Formula, Space group, Functional, Conventional cell volume (4 atoms) [Å³], Volume per atom [Å³]
LaBiTe₂, No. 123, r2SCAN+rVV10, 138.0, 34.50